Computed values

With PET-OMat-S (machine-learned potential), we obtain for AgLiClBr (P3m1, No. 156) a volume of the unit cell of 105.9 Å³ and a number of formula units Z of 1.

With r²SCAN, we obtain for W₂RhPt (Cmmm, No. 65) a volume of the unit cell of 119.5 Å³, a number of formula units Z of 2 and a volume per atom of 14.94 Å³.

Calculations on GeBi₂Sb₂Te₇ (P3̄m1, No. 164) with rev-vdW-DF2 yield a volume of the unit cell of 389.7 Å³ and a number of atoms in the cell of 12.

Calculations on Ni3C (R-3c) with SevenNet-l3i5 (machine-learned potential) yield a volume of the unit cell (hexagonal axes, Z = 6) of 236.1 Å³ and a volume per atom of 9.837 Å³.